Compound; Space group; Case; Functional; Remark; Result
Ti3SnO8; Immm; -; HSE06; -; calculated band gap E_g 3.4 eV
NbSr₂N₃; Cmc2₁, No. 36; -; r²SCAN; -; conduction-band effective mass 1.10 m_e
Sc0.892Y0.108N; Fm-3m; random alloy; HSE06; -; "calculated E_g^SOC 0.94 eV; calculated minimum of E_c(k) − E_v(k) over the k-points evaluated 1.91 eV; calculated bowing constant of the band gap -0.14 eV"
MoSSe; Pnnm, No. 58; 2D form, 3 ML; r2SCAN+D3(BJ); -; cleaving energy 0.5 J/m2
TmNaS₂; R-3m, No. 166; -; r²SCAN; -; "square root of the per-axis mean-square displacement (MSD) of Na at 298 K 0.127 Å; square root of the per-axis mean-square displacement (MSD) of Tm at 298 K 0.083 Å; square root of the per-axis mean-square displacement (MSD) of S at 298 K 0.087 Å"
NaCuClI; P3m1; -; B1WC; -; calculated band gap E_g 2.8 eV
Ni₃Si₂; Cmcm, No. 63; -; r²SCAN; -; atomic volume 11 Å³/atom
Ni₃Ge₄; C2/m, No. 12; -; r²SCAN; -; formation energy -0.2 eV per atom
Bi₂TeSeCl₂; P3m1, No. 156; -; r2SCAN+rVV10; -; atomic volume 31 Å³/atom
ordered Sr₀.₅Ca₀.₅F₂; R-3m, No. 166; Vac(Ca) defect; r2SCAN with HSE06 band edges; further charges may be stable; "unpaired electron number in the q = 0 state 0.00; unpaired electron number in the q = -1 state 1; unpaired electron number in the q = -2 state 0.00"
Ga₂Ir₄Sr₃; C2/m, No. 12; -; r²SCAN; -; "C11 121 GPa; C12 43.5 GPa; C13 58.2 GPa; C22 181 GPa; C23 92.4 GPa; C33 157 GPa"
PuF₃; P6₃/mmc, No. 194; -; r²SCAN; -; hole effective mass along the c axis 39 m_e